Computed values

| crystal | symmetry | method | result |
|---|---|---|---|
| SrCaMg$_2$O$_8$ | No. 2 | GGA-PBE | unit-cell volume 144.8 Å³; number of formula units Z 1 |
| LiAlO2 | P41212 | optB88-vdW | unit-cell volume (Z = 4) 169.1 Å³ |